Simulation summary

Compound  Symmetry  System  Functional  Remark  Result
TiDySbO6  P312  -  r2SCAN0  4f moments left out  net spin moment 0.00 Bohr magnetons per atom
strontium bismuth sulfide Sr4Bi2S  Cmce  n-type carriers  r2SCAN with spin–orbit coupling  The undoped crystal's own electrons and holes change the coefficient by 10 μV/K or more up to 10¹⁸ per cm³ at 900 K, and the second set's often at heavier doping and lower temperature too. Those values hang on the gap, and on giving electrons and holes the same relaxation time. r2SCAN usually makes a gap too narrow. HSE06 gives these bands a gap of 0.62 eV  (S²σ/τ)_max at T = 300 K subject to abs(S) ≥ 100 μV/K 1.3 ×10¹⁰ W/(m K² s); (S²σ/τ)_max at T = 900 K subject to abs(S) ≥ 100 μV/K 17 ×10¹⁰ W/(m K² s)
NaBGeO4  I-4  -  GGA-PBEsol  -  polycrystalline shear modulus in the Voigt-Reuss-Hill approximation 46.97 GPa; Young's modulus E in the Hill approximation 120.4 GPa; single-crystal elastic constant C11 174.7 GPa; single-crystal elastic constant C12 47.24 GPa; single-crystal elastic constant C13 65.41 GPa
chromium gallium carbide Cr3GaC  Pm-3m  -  r²SCAN  -  mean atoms-in-molecules (AIM) basin volume for Cr 11.1 Å^3; mean atoms-in-molecules (AIM) basin volume for Ga 17.8 Å^3; mean atoms-in-molecules (AIM) basin volume for C 10.7 Å^3